Compound, Symmetry, Functional, ρλ along the worst axis [×10⁻¹⁶ Ω m²]
monoclinic Y3Ir2Si4, No. 12, DFT (r2SCAN), 36.3